At the DFT-r2SCAN level, Sc₄CoPd₂ (R3̄m, rhombohedral) shows a (ρλ)_max (worst transport axis) of 20.2 ×10⁻¹⁶ Ω m².